DFT results

B19 NbPt; optB86b-vdW; conventional cell volume 64.72 Å³; number of atoms in the cell 4
HfSn2PtS8 (space group C2/m); DFT-PBEsol; volume of the unit cell (24 atoms) 532.0 Å³; volume per atom 22.16 Å³
ScSbO$_{4}$ (space group I$\bar{4}$); DFT-PBEsol; unit cell volume (Z = 2) 317.4 Å³
Pd12Ag3Au (space group P4/mmm); DFT-r2SCAN; unit-cell volume 247.7 Å³; number of formula units Z 1
Ca$_{2}$AuO$_{2}$I (space group R$\bar{3}$m); PET-MAD-S 1.6 (machine-learned potential); cell volume V (hexagonal axes) 387.4 Å³; number of formula units Z 3
NaBeAs (space group P4/nmm); DFT-PBEsol; volume of the conventional unit cell (Z = 2) 102.5 Å³
Ag2BeSiO4 (space group I-4); DFT-r2SCAN; cell volume (Z = 2) 177.6 Å³
LT-LiCoO2; DFT-r2SCAN; volume of the unit cell (64 atoms) 506.2 Å³
LiLa2Rh4As3 (space group P-4m2); DFT-r2SCAN; volume of the conventional unit cell 180.8 Å³; number of atoms in the cell 10; volume per atom 18.08 Å³
zinc blende SiGe; DFT-r2SCAN; unit cell volume (8 atoms) 170.4 Å³
Y$_{6}$WO$_{12}$ (space group R$\bar{3}$); DFT-HSE06; cell volume V (hexagonal axes, 57 atoms) 765.5 Å³
Sc$_{2}$TaS$_{6}$ (space group R$\bar{3}$); vdW-DF-cx; unit cell volume (hexagonal axes, 27 atoms) 550.3 Å³; volume per atom 20.38 Å³
CsMoF$_{4}$ (space group P$\bar{6}$2m); DFT-r2SCAN; unit cell volume (18 atoms) 348.7 Å³; volume per atom 19.37 Å³
ScAg2InO4 (space group P-3m1); DFT-PBEsol; unit cell volume (Z = 1) 112.5 Å³
Ta3CN2 (space group Amm2); DFT-PBE; conventional cell volume 141.5 Å³; number of formula units Z 2; volume per atom 11.79 Å³
PdAuBi$_{6}$ (space group R$\bar{3}$); DFT-PBEsol; unit cell volume (hexagonal axes, Z = 3) 659.2 Å³